Simulation summary

C2/m Ni3Sn4(20-1) on P2/c LuTaO4(010) was studied in r²SCAN+rVV10 with HSE06 band edges (remark: this method failed a lab check: a barrier's change between two metals on one substrate), where its n-type SBH equals 0.79 eV and its p-type SBH equals 4.91 eV. platinum (001)/aluminum fluoride (11−20) was studied in r²SCAN+rVV10 with HSE06 band edges, where its n-type SBH equals 2.60 eV. the α-Ta (110)/titanium dioxide (100) [P4_2/mnm] interface was studied in r²SCAN+rVV10 with HSE06 band edges (remark: this method failed a lab check: a barrier's change between two metals on one substrate), where its n-type SBH equals 0.464 eV and its p-type SBH equals 2.91 eV. the NaCl-type indium monotelluride (111)/hexagonal molybdenum disulfide (0001) interface was studied in r²SCAN+rVV10 with HSE06 band edges (remark: this method failed a lab check: a barrier's change between two metals on one substrate), where its n-type SBH equals 0.36 eV and its p-type SBH equals 1.08 eV. the hexagonal titanium (0001)/cubic lithium iodide (100) interface, lattice match 2 was studied in r²SCAN+rVV10 with HSE06 band edges (remark: this method failed a lab check: a barrier's change between two metals on one substrate), where its n-type SBH equals 1.02 eV and its p-type SBH equals 3.95 eV. Pt3Sn (111)/diamond-structured carbon (111) was studied in r²SCAN+rVV10 with HSE06 band edges, where its n-type SBH equals 3.75 eV. VNi2Ga on AlAs(001) was studied in r²SCAN with HSE06 band edges (remark: this method failed its lab check), where its n-type SBH equals 0.64 eV and its p-type SBH equals 1.35 eV. the hexagonal Ta2AlC (0001)/tetragonal barium calcium tungstate (101) interface was studied in r²SCAN+rVV10 with HSE06 band edges (remark: this method failed a lab check: a barrier's change between two metals on one substrate), where its n-type SBH equals 1.11 eV and its p-type SBH equals 3.14 eV. Within r²SCAN+rVV10 with HSE06 band edges, the CaCu5-type ThIr5 (10-10)/cubic aluminum arsenide (110) interface (remark: this method failed a lab check: a barrier's change between two metals on one substrate) is found to have an n-type SBH of 0.79 eV and a p-type SBH of 1.19 eV. Within r²SCAN+rVV10 with HSE06 band edges, monolayer MoTe2 on PtTe (remark: this method failed a lab check: a barrier's change between two contacts, against spectra) is found to have an n-type SBH of 0.947 eV and a p-type SBH of 0.429 eV. Within r²SCAN+rVV10 with HSE06 band edges, the rhombohedral perovskite LaCuO3 (01-12)/tetragonal Ba2OTe (001) interface (remark: this method failed a lab check: a barrier's change between two metals on one substrate) is found to have an n-type SBH of 1.74 eV and a p-type SBH of 0.671 eV. Within r²SCAN with HSE06 band edges, aluminum phosphide (110) contacted by titanium nitride (remark: this method failed a lab check: a barrier's change between two contacts on one III–V crystal; this method failed a lab check: a barrier's change between two nitrides or other such compounds on Si or Ge) is found to have an n-type SBH of 0.38 eV and a p-type SBH of 1.88 eV. Within r²SCAN+rVV10 with HSE06 band edges, the hexagonal niobium diboride (11-20)/monoclinic hafnium oxide (10-1) interface (remark: this method failed a lab check: a barrier's change between two metals on one substrate) is found to have an n-type SBH of 2.18 eV and a p-type SBH of 3.48 eV. the face-centered cubic gold (111)/tetragonal tribarium silicate (112) interface was studied in r²SCAN+rVV10 with HSE06 band edges (remark: this method failed a lab check: a barrier's change between two metals on one substrate), where its n-type SBH equals 4.44 eV and its p-type SBH equals 0.495 eV. nickel monoaluminide (110)/Sr-terminated strontium zirconate (101) was studied in r²SCAN+rVV10 with HSE06 band edges, where its n-type SBH equals 1.14 eV. Within r²SCAN+rVV10 with HSE06 band edges, nickel (001)/hafnium germanate (001) is found to have an n-type SBH of 2.07 eV. Within r²SCAN with hybrid band edges, amorphous Ta0.8Hf0.2O2.4 on GaN (remark: a learned potential made the glass; this method failed a lab check: barrier for electrons) is found to have a CBO (Ta0.8Hf0.2O2.4 relative to GaN) of 1.30 eV. cadmium (0001)/single-layer platinum ditelluride was studied in r²SCAN+rVV10 with HSE06 band edges (remark: this method failed a lab check: a barrier's change between two contacts, against spectra), where its n-type SBH equals 0.554 eV and its p-type SBH equals 0.0970 eV. AlGaN2 (0001) contacted by Pt3Zn was studied in r²SCAN with HSE06 band edges (remark: this method failed its lab check), where its n-type SBH equals 2.30 eV and its p-type SBH equals 1.89 eV. Within r²SCAN+rVV10 with HSE06 band edges, the hexagonal YCu5 (10-10)/orthorhombic magnesium silicon nitride (120) interface (remark: this method failed a lab check: a barrier's change between two metals on one substrate) is found to have an n-type SBH of 2.80 eV and a p-type SBH of 2.78 eV. P63/mmc Hf(0001) on P63mc InN(11-20) was studied in r²SCAN+rVV10 with HSE06 band edges (remark: this method failed a lab check: a barrier's change between two metals on one substrate), where its n-type SBH equals -0.57 eV and its p-type SBH equals 1.25 eV. P63/mmc Pt2B(0001) on P21 HfZrO4(102) [ferroelectric hafnia (210)] was studied in r²SCAN+rVV10 with HSE06 band edges (remark: this method failed a lab check: a barrier's change between two metals on one substrate), where its n-type SBH equals 2.61 eV and its p-type SBH equals 3.11 eV. the body-centered cubic potassium (100)/orthorhombic strontium hafnate (010) interface was studied in r²SCAN+rVV10 with HSE06 band edges (remark: this method failed a lab check: a barrier's change between two metals on one substrate), where its n-type SBH equals 0.548 eV and its p-type SBH equals 5.19 eV. Within r²SCAN with HSE06 band edges, O-terminated diamond (110) contacted by PdSn3 (remark: this method failed its lab check) is found to have an n-type SBH of 3.85 eV and a p-type SBH of 1.45 eV. silicon (100) contacted by MgIr2 was studied in r²SCAN with HSE06 band edges (remark: this method failed its lab check), where its n-type SBH equals 0.60 eV and its p-type SBH equals 0.52 eV. Sc0.7Si0.3O1.65 on top of 4H-SiC was studied in r²SCAN with hybrid band edges (remark: a learned potential made the glass; this method failed a lab check: barrier for electrons), where its CBO (Sc0.7Si0.3O1.65 relative to 4H-SiC) equals 1.308 eV. Within r²SCAN with HSE06 band edges, germanium (110) contacted by copper dialuminide (remark: this method failed its lab check) is found to have an n-type SBH of 0.60 eV and a p-type SBH of 0.05 eV. Cmcm BaPd(010) on Pnma SrY2O4(100), fit 3 was studied in r²SCAN+rVV10 with HSE06 band edges (remark: this method failed a lab check: a barrier's change between two metals on one substrate), where its n-type SBH equals 1.24 eV and its p-type SBH equals 4.06 eV. the fcc nickel (100)/orthorhombic molybdenum trioxide (100) interface was studied in r²SCAN+rVV10 with HSE06 band edges (remark: this method failed a lab check: a barrier's change between two metals on one substrate), where its n-type SBH equals 0.233 eV and its p-type SBH equals 2.97 eV. the hexagonal BaAg5 (0001)/tetragonal InGaAs2 (100) [zincblende (110)] interface was studied in r²SCAN+rVV10 with HSE06 band edges (remark: this method failed a lab check: a barrier's change between two metals on one substrate), where its n-type SBH equals 0.07 eV and its p-type SBH equals 0.49 eV. Within r²SCAN with HSE06 band edges, InGaAs2 (110) contacted by Yb3Si5 (remark: this method failed a lab check: a barrier's change between two contacts on one III–V crystal; this method failed a lab check: a barrier's change between two nitrides or other such compounds on Si or Ge) is found to have an n-type SBH of -0.30 eV and a p-type SBH of 0.82 eV. Si-for-Ga substitution at the Pt/GaAs interface, Pt(001) on GaAs(001) (1.56×10¹⁴ per cm²) was studied in DFT (r2SCAN) (remark: a lone dopant may differ; an idealized interface; this method failed its lab check on Si and Ge), where its barrier height for electrons (ΦB,n) equals 0.53 eV and its SBH for holes equals 0.43 eV.